Calculated properties

r2SCAN gives Fe3Si in Fm-3m a unit cell volume (16 atoms) of 177.6 Å³.